Computed values

Crystal; Space group; System; Theory; Remark; Result
HgBeSe2; Pna21; Hg-on-Se antisite defect, 4a site (0.11, 0.15, 0.6), most favorable growth conditions for the defect; r²SCAN with HSE06 band edges; -; "ΔE_f(q = +2) with the Fermi energy at the VBM -0.34 eV; ΔE_f(q = 0) with the Fermi energy at the VBM 2.36 eV; ΔE_f(q = -1) with the Fermi energy at the VBM 4.26 eV; ΔE_f(q = -2) with the Fermi energy at the VBM 6.24 eV; ΔE_f(q = -3) with the Fermi energy at the VBM 8.91 eV"
β-K2CO3; C2/c; H interstitial, growth conditions giving the lowest defect formation energy; r²SCAN with HSE06 band edges; -; "ΔE_f(q = +1) with the Fermi energy at the VBM -1.33 eV; ΔE_f(q = -1) with the Fermi energy at the VBM 5.53 eV"
cubic antiperovskite Sr3BiN; -; Sr vacancy defect, growth conditions giving the lowest defect formation energy; r²SCAN+rVV10 with HSE06 band edges; further charges may be stable; "ΔE_f(q = +1) with the Fermi energy at the VBM 2.50 eV; ΔE_f(q = -1) with the Fermi energy at the VBM 2.53 eV; ΔE_f(q = -2) with the Fermi energy at the VBM 2.56 eV"
ScOCl; Pmmn; F replacing O, growth conditions giving the lowest defect formation energy; r²SCAN+rVV10 with HSE06 band edges; further charges may be stable; "ΔE_f(q = +1) with the Fermi energy at the VBM -4.07 eV; ΔE_f(q = 0) with the Fermi energy at the VBM 0.72 eV; ΔE_f(q = -1) with the Fermi energy at the VBM 6.07 eV"
RhTe6I3; R-3c; H interstitial, growth conditions giving the lowest defect formation energy; r²SCAN+rVV10 with HSE06 band edges; -; "ΔE_f(q = +1) with the Fermi energy at the VBM 0.82 eV; ΔE_f(q = 0) with the Fermi energy at the VBM 1.84 eV; ΔE_f(q = -1) with the Fermi energy at the VBM 2.86 eV"
CaWO4; I41/a; F replacing O, growth conditions giving the lowest defect formation energy; r²SCAN with HSE06 band edges; further charges may be stable; "ΔE_f(q = +1) with the Fermi energy at the VBM -2.43 eV; ΔE_f(q = 0) with the Fermi energy at the VBM 1.70 eV"
ordered Cd0.8Zn0.2Te; R3m; F replacing Te, 3a site (0, 0, 0.15), most favorable growth conditions for the defect; r²SCAN+rVV10 with HSE06 band edges; -; "ΔE_f(q = +1) with the Fermi energy at the VBM 0.54 eV; ΔE_f(q = -1) with the Fermi energy at the VBM 2.99 eV"
ordered Hg0.25Cd0.75Se; Pmn21; native Cd interstitial, growth conditions giving the lowest defect formation energy; r²SCAN+rVV10 with HSE06 band edges; further charges may be stable; "ΔE_f(q = +2) with the Fermi energy at the VBM -0.07 eV; ΔE_f(q = +1) with the Fermi energy at the VBM 1.03 eV; ΔE_f(q = 0) with the Fermi energy at the VBM 2.16 eV"
GaAl3N4; P-43m; Al on Ga's site, in the growth that favours it most; r²SCAN with HSE06 band edges; -; ΔE_f(q = 0) with the Fermi energy at the VBM -0.02 eV
Pb6B10O21; P-1; Be replacing B, 2i site, fractional coordinates 0.44, 0.57, 0.8, growth regime where this defect forms most readily; r²SCAN with HSE06 band edges; further charges may be stable; "ΔE_f(q = +1) with the Fermi energy at the VBM 2.06 eV; ΔE_f(q = 0) with the Fermi energy at the VBM 1.28 eV; ΔE_f(q = -1) with the Fermi energy at the VBM 2.22 eV"
LaBi3Se6; P21/m; Pr replacing La, growth conditions giving the lowest defect formation energy; r²SCAN+rVV10 with HSE06 band edges; -; "ΔE_f(q = +2) with the Fermi energy at the VBM 0.17 eV; ΔE_f(q = 0) with the Fermi energy at the VBM 0.03 eV"
BaGaF5; P212121; Y on Ba's site, in the growth that favours it most; r²SCAN with HSE06 band edges; -; "ΔE_f(q = +1) with the Fermi energy at the VBM -4.59 eV; ΔE_f(q = 0) with the Fermi energy at the VBM 2.86 eV; ΔE_f(q = -1) with the Fermi energy at the VBM 9.33 eV"
YBO2Se; Cmc21; F replacing O, 4a site (0, 0.12, 0.52), most favorable growth conditions for the defect; r²SCAN with HSE06 band edges; -; "ΔE_f(q = +1) with the Fermi energy at the VBM -0.05 eV; ΔE_f(q = 0) with the Fermi energy at the VBM 2.54 eV; ΔE_f(q = -1) with the Fermi energy at the VBM 5.43 eV"
wurtzite AlN; -; P replacing N, growth conditions giving the lowest defect formation energy; r²SCAN with HSE06 band edges; -; ΔE_f(q = -2) with the Fermi energy at the VBM 14.83 eV
Ba2InGaO5; Imma; In vacancy, in the growth that favours it most; r²SCAN with HSE06 band edges; -; "ΔE_f(q = +3) with the Fermi energy at the VBM 3.10 eV; ΔE_f(q = +2) with the Fermi energy at the VBM 3.32 eV; ΔE_f(q = 0) with the Fermi energy at the VBM 4.34 eV; ΔE_f(q = -1) with the Fermi energy at the VBM 5.19 eV; ΔE_f(q = -2) with the Fermi energy at the VBM 5.88 eV; ΔE_f(q = -3) with the Fermi energy at the VBM 6.96 eV"
monoclinic AlNbO4; -; Al vacancy defect, growth conditions giving the lowest defect formation energy; r²SCAN with HSE06 band edges; further charges may be stable; "ΔE_f(q = +1) with the Fermi energy at the VBM 4.82 eV; ΔE_f(q = 0) with the Fermi energy at the VBM 6.01 eV; ΔE_f(q = -1) with the Fermi energy at the VBM 7.57 eV; ΔE_f(q = -2) with the Fermi energy at the VBM 9.23 eV; ΔE_f(q = -3) with the Fermi energy at the VBM 11.54 eV"
HfS3; Cmcm; As replacing S, Wyckoff site 8g, x = 0.2, y = 0.91, z = 0.25, growth conditions minimizing the defect's E_form; r²SCAN+rVV10 with HSE06 band edges; -; "ΔE_f(q = +3) with the Fermi energy at the VBM 0.65 eV; ΔE_f(q = +2) with the Fermi energy at the VBM 0.71 eV; ΔE_f(q = +1) with the Fermi energy at the VBM 1.05 eV; ΔE_f(q = 0) with the Fermi energy at the VBM 1.85 eV; ΔE_f(q = -1) with the Fermi energy at the VBM 3.05 eV"
Cu2BeSiS4; I-42m; Be-on-Si antisite defect, growth conditions giving the lowest defect formation energy; r²SCAN with HSE06 band edges; -; ΔE_f(q = -2) with the Fermi energy at the VBM 3.31 eV
ordered BeGe0.5Si0.5As2; I-4; Al replacing Be, Wyckoff 2c, x = 0, y = 0.5, z = 0.25, in the chemical potential limit that most favors the defect; r²SCAN with HSE06 band edges; -; "ΔE_f(q = +1) with the Fermi energy at the VBM -0.14 eV; ΔE_f(q = 0) with the Fermi energy at the VBM 1.08 eV"
RbOH·H2O; Cmc21; O vacancy defect, 4a site (0, 0.47, 0.1), most favorable growth conditions for the defect; r²SCAN with HSE06 band edges; further charges may be stable; "ΔE_f(q = +2) with the Fermi energy at the VBM -4.29 eV; ΔE_f(q = +1) with the Fermi energy at the VBM -0.30 eV; ΔE_f(q = 0) with the Fermi energy at the VBM 1.73 eV"
CdGaSbS; R3m; In replacing Cd, growth conditions giving the lowest defect formation energy; r²SCAN+rVV10 with HSE06 band edges; further charges may be stable; "ΔE_f(q = +1) with the Fermi energy at the VBM 0.06 eV; ΔE_f(q = -1) with the Fermi energy at the VBM 1.84 eV"
BaCaMgSbP; Cmc21; Li on Mg's site, in the growth that favours it most; r²SCAN+rVV10 with HSE06 band edges; -; "ΔE_f(q = 0) with the Fermi energy at the VBM 1.05 eV; ΔE_f(q = -1) with the Fermi energy at the VBM 1.09 eV"
AgAlGe2O6; C2/c; Si replacing Al, in equilibrium with the host's decomposition products; r²SCAN with HSE06 band edges; further charges may be stable; ΔE_f(q = -1) with the Fermi energy at the VBM 5.08 eV
Cu6SnWS8; F-43m; Sn vacancy defect, growth conditions giving the lowest defect formation energy; r²SCAN with HSE06 band edges; -; "ΔE_f(q = +2) with the Fermi energy at the VBM 1.40 eV; ΔE_f(q = +1) with the Fermi energy at the VBM 1.97 eV; ΔE_f(q = -2) with the Fermi energy at the VBM 5.36 eV"